Q: What does r²SCAN, against HSE06's band edges give for Pb on Bi's site in Bi6SeO12 (R-3)?
A: The defect's donor level, below the conduction-band bottom is 1.88 eV, the defect's deepest level, from the nearer band edge is 1.15 eV, the defect's acceptor level, above the valence-band top is 1.15 eV, the defect's classical barrier to capture is 0.51 eV and the peak energy of the acceptor's emission is 1.30 eV.

Task: estimate the r²SCAN, against HSE06's band edges result for a lithium interstitial defect (Li_i) in HfGe2O6 (C2/c).
Answer: defect's donor level, below the conduction-band bottom 1.46 eV, defect's acceptor level, above the valence-band top 4.50 eV and defect's deepest level, from the nearer band edge 1.46 eV

Q: What does r²SCAN, against HSE06's band edges give for a hydrogen interstitial defect (H_i) in GeSi2C3 (Cmc2_1)?
A: The defect's donor level, below the conduction-band bottom is 1.51 eV, the defect's acceptor level, above the valence-band top is 1.73 eV, the defect's deepest level, from the nearer band edge is 1.51 eV and the formation energy of interstitial H⁺ at the valence-band top is 1.48 eV.

Q: What does r²SCAN, against HSE06's band edges give for a hydrogen interstitial defect (H_i) in Be2PoTe (I-42d)?
A: The defect's donor level, below the conduction-band bottom is 1.78 eV, the defect's acceptor level, above the valence-band top is 0.60 eV, the defect's deepest level, from the nearer band edge is 0.60 eV and the formation energy of interstitial H⁺ at the valence-band top is 1.52 eV.

Task: estimate the r²SCAN, against HSE06's band edges result for a sulfur interstitial defect (S_i) in CaIrO3-type MgGeO3.
Answer: defect's donor level, below the conduction-band bottom 2.28 eV and defect's deepest level, from the nearer band edge 2.36 eV